PET-OMat-S (machine-learned potential) predicts that Cr2HgN in Pmmn has a conventional cell volume of 108.0 Å³, a number of atoms in the cell of 8 and a volume per atom of 13.50 Å³.